Calculated properties

crystal  space group  system  theory  result
Mn0.25V1.75O5  Pmmn, no. 59  random solid solution  r2SCAN+rVV10  mixing enthalpy 4.5 meV/atom; mixing enthalpy interaction parameter 0.146 eV per shared site; density 3.53 g cm⁻³
Zr3.75Ti1.25Ge3  P6_3/mcm, no. 193  random solid solution  r2SCAN  mixing enthalpy 28.6 meV/atom; mixing enthalpy interaction parameter 0.244 eV per shared site; density 6.79 g cm⁻³; (V − V_Vegard)/V_Vegard 0.6 %